Calculated properties

When F$_4$H$_2$Hg in Fddd, orthorhombic is calculated with DFT (r2SCAN), the electron effective mass along [010] is 0.44 m_0, the electron m* (∥ a) is 0.49 m_0 and the electron effective mass along the c axis is 0.54 m_0.
When NaFeTiTe3 in P-1 is calculated with DFT (r2SCAN), the effective electron mass at 3° to the a direction is 0.86 m_0, the m$_e$* at 3° from b is 2.1 m_0 and the electron m* at 2° relative to the a–b plane normal is 16 m_0.
We ran DFT (r2SCAN) on CuPu$_2$RbS$_4$ in Cmcm, orthorhombic and found that its electron m* (∥ a) is 1.5 m_0, its electron effective mass along the c axis is 16 m_0 and its electron effective mass along [010] is 20 m_0.
When C$_{10}$H$_{11}$ClN$_2$O$_2$S in P$\bar{1}$, triclinic is calculated with r2SCAN+rVV10, the electron m* at 6° relative to [1$\bar{1}$$\bar{1}$] is 6.2 m_0, the electron m* at 24° relative to [101] is 17 m_0 and the electron m* at 28° relative to [11$\bar{1}$] is 35 m_0.
When AlO$_6$VY$_2$ in P2$_1$/c, monoclinic is calculated with r2SCAN+U, the electron m* at 11° relative to [10$\bar{1}$] is 28 m_0.
When C$_{10}$H$_8$CuN$_{10}$ in P2$_1$/c, monoclinic is calculated with r2SCAN+rVV10, the electron effective mass m$_e$* at 4° from c is 8.6 m_0.
We ran DFT (r2SCAN) on NiPd$_3$S$_4$ in P4$_2$/m, tetragonal and found that its effective mass of electrons in the (001) plane is 0.45 m_0 and its electron effective mass along the c axis is 1.2 m_0.
We ran DFT (r2SCAN) on O$_6$PaPuRb in Imma, orthorhombic and found that its electron m* (∥ a) is 2.3 m_0, its electron effective mass along the c axis is 20 m_0 and its electron effective mass along [010] is 39 m_0.
We ran DFT (r2SCAN) on Ba2Cu2TeSF2 in P4mm and found that its effective mass of electrons in the (001) plane is 0.32 m_0 and its electron effective mass along the c axis is 1.5 m_0.
We ran DFT (r2SCAN) on O$_4$PtZn$_2$ in Imma, orthorhombic and found that its electron effective mass along the c axis is 0.43 m_0, its electron m* (∥ a) is 0.43 m_0 and its electron effective mass along [010] is 0.60 m_0.
When C$_7$H$_4$N$_2$O$_2$Se in P2$_1$, monoclinic is calculated with r2SCAN+rVV10, the electron effective mass along [010] is 7.3 m_0 and the electron m* (∥ a) is 11 m_0.
We ran r2SCAN+rVV10 on C6H4O2NCl in P-1 and found that its electron m* at 16° relative to [10$\bar{1}$] is 1.5 m_0, its electron m* at 24° relative to [1$\bar{1}$1] is 3.6 m_0 and its m$_e$* at 15° from b is 12 m_0.
When Ru$_3$Sn$_2$Ta$_2$ in R3m, rhombohedral is calculated with DFT (r2SCAN), the effective mass of electrons in the (001) plane is 0.38 m_0 and the electron effective mass along the c axis is 0.29 m_0.
We ran r2SCAN+rVV10 on Cl$_3$NpO in P4$_2$/mnm, tetragonal and found that its electron effective mass along the c axis is 2.5 m_0.
When LuO$_3$Sc in P6$_3$cm, hexagonal is calculated with DFT (r2SCAN), the effective mass of electrons in the (001) plane is 0.66 m_0.
When K2PdBr2Cl4 in I4/mmm is calculated with r2SCAN+rVV10, the effective mass of electrons in the (001) plane is 0.63 m_0 and the electron effective mass along the c axis is 0.43 m_0.
We ran r2SCAN+rVV10 on C$_{20}$H$_{20}$S$_4$Sn in I$\bar{4}$, tetragonal and found that its effective mass of electrons in the (001) plane is 2.7 m_0 and its electron effective mass along the c axis is 3.5 m_0.
We ran r2SCAN+rVV10 on AgBiP$_2$S$_6$ in P$\bar{1}$, triclinic and found that its electron m* at 17° relative to [11$\bar{1}$] is 0.33 m_0, its electron m* at 12° relative to [111] is 0.44 m_0 and its electron m* at 18° relative to [1$\bar{1}$0] is 0.64 m_0.
We ran DFT (r2SCAN) on AcNb$_2$O$_8$Rb$_3$ in P$\bar{3}$m1, trigonal and found that its effective mass of electrons in the (001) plane is 0.49 m_0 and its electron effective mass along the c axis is 0.67 m_0.
We ran r2SCAN+rVV10 on AgLaSrTe$_3$ in P2$_1$/m, monoclinic and found that its electron effective mass along [010] is 0.31 m_0, its effective electron mass at 2° to the a direction is 0.37 m_0 and its electron m* at 2° relative to the a–b plane normal is 6.8 m_0.
We ran r2SCAN+U on FeTaMoO6 in P42nm and found that its effective mass of electrons in the (001) plane is 2.0 m_0 and its electron effective mass along the c axis is 32 m_0.
When C$_{16}$H$_{22}$N$_8$O in C2, monoclinic is calculated with r2SCAN+rVV10, the electron effective mass along [010] is 2.7 m_0, the electron effective mass m$_e$* at 6° from c is 3.2 m_0 and the effective electron mass at 6° to the a* axis is 4.5 m_0.
We ran r2SCAN+rVV10 on AuSe$_2$Y in Pmn2$_1$, orthorhombic and found that its electron effective mass along [010] is 0.25 m_0, its electron m* (∥ a) is 0.45 m_0 and its electron effective mass along the c axis is 0.53 m_0.
We ran DFT (r2SCAN) on ZnAl2S4 in Pm and found that its electron effective mass m$_e$* at 9° from c is 0.26 m_0, its electron effective mass along [010] is 0.30 m_0 and its effective electron mass at 9° to the a* axis is 0.39 m_0.
When KCmTe2 in R-3m is calculated with r2SCAN+rVV10, the effective mass of electrons in the (001) plane is 0.49 m_0 and the electron effective mass along the c axis is 0.96 m_0.
We ran r2SCAN+rVV10 on Mg$_4$SSe$_3$ in R3m, rhombohedral and found that its effective mass of electrons in the (001) plane is 0.24 m_0 and its electron effective mass along the c axis is 0.23 m_0.
When Sr5In2As6 in Pbam is calculated with r2SCAN+rVV10, the electron effective mass along the c axis is 0.23 m_0, the electron effective mass along [010] is 0.23 m_0 and the electron m* (∥ a) is 1.1 m_0.
When AsGeKSe$_3$ in P2$_1$/m, monoclinic is calculated with r2SCAN+rVV10, the electron effective mass along [010] is 0.18 m_0, the electron m* at 5° relative to [101] is 0.66 m_0 and the electron m* at 19° relative to [10$\bar{1}$] is 4.6 m_0.
We ran DFT (r2SCAN) on Cu$_4$NiS$_7$Si$_2$ in P1, triclinic and found that its electron m* at 33° relative to the a–b plane normal is 2.6 m_0, its effective mass of electrons (18° from the normal to the a–c plane) is 18 m_0 and its effective electron mass at 32° to the a* axis is 41 m_0.
We ran r2SCAN+rVV10 on C$_5$H$_5$CoN$_5$O$_3$ in P$\bar{1}$, triclinic and found that its effective electron mass at 4° to the a direction is 3.7 m_0, its electron m* at 18° relative to [011] is 17 m_0 and its electron m* at 12° relative to [01$\bar{1}$] is 23 m_0.
When Ho$_3$Li$_4$S$_8$Y in R$\bar{3}$m, rhombohedral is calculated with DFT (r2SCAN), the effective mass of electrons in the (001) plane is 0.47 m_0 and the electron effective mass along the c axis is 0.59 m_0.
When Na$_2$CuV$_2$O$_4$F$_6$·2H$_2$O in P2$_1$/c, monoclinic is calculated with DFT (r2SCAN), the electron effective mass along [010] is 16 m_0.